[PET-OMat-S (machine-learned potential)] In2SeS (Pmn21): volume of the conventional unit cell (8 atoms) = 222.9 Å³
[CHGNet 0.3.0 (machine-learned potential)] NaCu4S4 (P-3m1): volume of the conventional unit cell = 153.4 Å³, number of atoms in the cell = 9
[r²SCAN+D4] HgAs2Br4 (P-1): volume of the conventional unit cell = 219.7 Å³, number of formula units Z = 1, volume per atom = 31.38 Å³
[PBE] TiO2-II: volume of the conventional unit cell = 126.0 Å³, number of atoms in the cell = 12
[r²SCAN+U] Ca5V3O13 (P63/m): volume of the conventional unit cell = 581.3 Å³, number of formula units Z = 2
[PBEsol] Ta2Ni3Rh (R-3m): volume of the conventional unit cell (hexagonal axes) = 236.8 Å³, number of atoms in the cell = 18
[PBEsol] MoIr (P4/mmm): volume of the conventional unit cell (Z = 1) = 29.07 Å³
[r²SCAN+rVV10] Cr3MnSe8 (R-3m): volume of the conventional unit cell (hexagonal axes, Z = 3) = 755.9 Å³
[r2SCAN] Lu3NiGa5 (P-62m): volume of the conventional unit cell (9 atoms) = 162.2 Å³
[r2SCAN] PbSnAsS (P4/nmm): volume of the conventional unit cell = 209.7 Å³, number of atoms in the cell = 8, volume per atom = 26.21 Å³
[PBEsol] KIrO2 (P-3m1): volume of the conventional unit cell (Z = 1) = 52.88 Å³
[optPBE-vdW] Y2C (Cmcm): volume of the conventional unit cell (12 atoms) = 282.3 Å³
[r2SCAN] Rb2AuBi (Cmcm): volume of the conventional unit cell = 636.1 Å³, number of atoms in the cell = 16, volume per atom = 39.76 Å³
[r2SCAN] DyIrF7 (P21): volume of the conventional unit cell = 256.7 Å³, number of formula units Z = 2
[r²SCAN+U] Ca3LaMn4O12 (Pm): volume of the conventional unit cell = 216.4 Å³, number of atoms in the cell = 20
[PBEsol] Li2AgSO4F (P-42m): volume of the conventional unit cell (9 atoms) = 104.8 Å³, volume per atom = 11.64 Å³
[vdW-DF-C09] YIn2N3 (Immm): volume of the conventional unit cell = 161.1 Å³, number of formula units Z = 2, volume per atom = 13.43 Å³
[HSE06] Ge3Se4O2 (P1): volume of the conventional unit cell (Z = 1) = 211.3 Å³
[PBEsol] orthorhombic Bi2Se3: volume of the conventional unit cell = 547.4 Å³, number of atoms in the cell = 20, volume per atom = 27.37 Å³
[EAM (force field)] Fe3CoNi3 (Imm2): volume of the conventional unit cell = 157.3 Å³, number of formula units Z = 2
[r2SCAN] Ba3V6O17(O2) (P1): volume of the conventional unit cell (Z = 2) = 857.9 Å³, volume per atom = 15.32 Å³
[LDA] TaRuNiCo (Pmmm): volume of the conventional unit cell (Z = 1) = 49.50 Å³
[r²SCAN+rVV10] C4H8BNaO4 (C2/c): volume of the conventional unit cell = 619.9 Å³, number of formula units Z = 4
[WC] SiSe2 (I-42d): volume of the conventional unit cell = 303.6 Å³, number of atoms in the cell = 12
[PBEsol] V5B12 (P6/mmm): volume of the conventional unit cell = 129.0 Å³, number of atoms in the cell = 17
[PET-MAD-S 1.6 (machine-learned potential)] Hg2SeTe (R3m): volume of the conventional unit cell (hexagonal axes, 12 atoms) = 391.9 Å³
[PBEsol] SrZnGaGe2 (I-4m2): volume of the conventional unit cell (10 atoms) = 208.2 Å³
[r2SCAN] BaAc4NiS4 (Pmmn): volume of the conventional unit cell (Z = 4) = 1152 Å³, volume per atom = 28.81 Å³
[PET-MAD-S 1.6 (machine-learned potential)] scheelite-type PbWO4 (I41/a): volume of the conventional unit cell = 359.3 Å³, number of formula units Z = 4
[r²SCAN+rVV10] CaSn3S4 (Pm): volume of the conventional unit cell = 192.2 Å³, number of atoms in the cell = 8
[GFN1-xTB (tight binding)] zinc blende AlAs: volume of the conventional unit cell (Z = 4) = 173.7 Å³, volume per atom = 21.71 Å³
[r2SCAN] Ag2Al2Se3S (C2): volume of the conventional unit cell = 378.9 Å³, number of formula units Z = 2